In3Te2 [P-3m1] | r2SCAN+rVV10 | magnetization M 0.0 Bohr magnetons per atom
AgAu2F8 [P21/c] | r2SCAN | magnetization M 0.1 Bohr magnetons per atom